{"compound": "LuN6", "space_group": "P63/m", "method": "r²SCAN", "magnetic moment [μB per formula unit]": 0.00}
{"compound": "barium manganese oxide BaMn2O4", "space_group": "Pbcn", "method": "r2SCAN+U", "magnetic moment [μB per formula unit]": 0.00}
{"compound": "barium molybdenum vanadium oxide BaMoV2O8", "space_group": "P-3m1", "method": "PBEsol", "magnetic moment [μB per formula unit]": 0.00}
{"compound": "Na3LiPt4As4S8", "space_group": "P1", "method": "rev-vdW-DF2", "magnetic moment [μB per formula unit]": 0.00}
{"compound": "Fe-Co-Pt compound Fe4Co4Pt", "space_group": "Imm2", "method": "HSE06", "remark": "another spin order may be lower", "magnetic moment [μB per formula unit]": 20.10}
{"compound": "Na4NiPdCr2F14", "space_group": "C2/m", "method": "LDA+U", "remark": "doubtful: a missing or small moment may come from starting with too little spin, or none; another spin order may be lower", "magnetic moment [μB per formula unit]": 6.00}
{"compound": "AgMnF4", "space_group": "Pbcn", "method": "r²SCAN", "remark": "another spin order may be lower", "magnetic moment [μB per formula unit]": 4.00}
{"compound": "lanthanum rhodium phosphide LaRh2P2", "space_group": "P4/nmm", "method": "r²SCAN", "magnetic moment [μB per formula unit]": 0.00}
{"compound": "U-Pt-In compound U2Pt2In", "space_group": "P4/mbm", "method": "r²SCAN", "remark": "the magnetic order is undecided", "magnetic moment [μB per formula unit]": 0.00}
{"compound": "titanium molybdenum silicide Ti3Mo2Si3", "space_group": "Amm2", "method": "r²SCAN", "remark": "the magnetic order is undecided", "magnetic moment [μB per formula unit]": 0.38}
{"compound": "Dy-Fe-Co compound DyFeCo4", "space_group": "P-6m2", "method": "LAK", "remark": "another spin order may be lower", "magnetic moment [μB per formula unit]": 13.84}
{"compound": "ilmenite-type MgMnO3", "method": "r2SCAN+U", "magnetic moment [μB per formula unit]": 3.0}
{"compound": "Mn2IrRh2PtAl2", "space_group": "P-4m2", "method": "r²SCAN", "remark": "another spin order may be lower", "magnetic moment [μB per formula unit]": 9.13}
{"compound": "manganese nickel silicide Mn3NiSi2", "space_group": "Pmc2_1", "method": "PBE", "remark": "another spin order may be lower", "magnetic moment [μB per formula unit]": 5.84}
{"compound": "silver selenide AgSe2", "space_group": "Pa-3", "method": "r²SCAN", "magnetic moment [μB per formula unit]": 0.00}
{"compound": "calcium titanium fluoride Ca2TiF6", "space_group": "P-3m1", "method": "r²SCAN", "remark": "the magnetic order is undecided", "magnetic moment [μB per formula unit]": 2.00}
{"compound": "zinc ruthenium oxide ZnRuO4", "space_group": "P2/c", "method": "r²SCAN", "magnetic moment [μB per formula unit]": 0.00}
{"compound": "strontium nickel iron oxide Sr2NiFeO6", "space_group": "Fm-3m", "method": "r²SCAN", "magnetic moment [μB per formula unit]": 4.41}
{"compound": "cesium magnesium chromium hydride Cs2MgCrH6", "space_group": "P-3m1", "method": "SCAN+rVV10", "remark": "other calculations of this phase find no net moment", "magnetic moment [μB per formula unit]": 2.0}
{"compound": "thallium molybdenum selenide Tl4Mo3Se3", "space_group": "P6_3/m", "method": "r²SCAN", "magnetic moment [μB per formula unit]": 0.00}
{"compound": "iron cobalt nickel germanide Fe2CoNiGe8", "space_group": "Immm", "method": "vdW-DF2", "remark": "another spin order may be lower", "magnetic moment [μB per formula unit]": 1.15}
{"compound": "thallium indium selenide TlIn5Se8", "space_group": "C2/m", "method": "r2SCAN+rVV10", "magnetic moment [μB per formula unit]": 0.00}
{"compound": "MnIr", "space_group": "Pmma", "method": "LDA", "magnetic moment [μB per formula unit]": 0.00}
{"compound": "barium copper phosphide Ba2Cu6P3", "space_group": "P-6m2", "method": "r2SCAN+rVV10", "magnetic moment [μB per formula unit]": 0.00}
{"compound": "Bi5O4F7", "space_group": "Aea2", "method": "r²SCAN", "magnetic moment [μB per formula unit]": 0.00}
{"compound": "cotunnite-type calcium chloride", "space_group": "Pnma", "method": "r2SCAN+rVV10", "magnetic moment [μB per formula unit]": 0.00}
{"compound": "YRhP", "space_group": "P63/mmc", "method": "PBE", "magnetic moment [μB per formula unit]": 0.00}
{"compound": "titanium vanadium oxide TiVO3", "space_group": "P1", "method": "r2SCAN+U", "magnetic moment [μB per formula unit]": 0.00}
{"compound": "titanium germanide TiGe5", "space_group": "C2/m", "method": "r²SCAN", "magnetic moment [μB per formula unit]": 0.00}
{"compound": "Li2ZrTeO6", "space_group": "R3", "method": "HSE06", "magnetic moment [μB per formula unit]": 0.00}
{"compound": "Rh-Al-Pb compound Rh2AlPb", "space_group": "P4/mmm", "method": "r²SCAN", "magnetic moment [μB per formula unit]": 0.00}
{"compound": "iron chromium silicide Fe2CrSi", "space_group": "Fm-3m", "method": "PBE", "magnetic moment [μB per formula unit]": 0.00}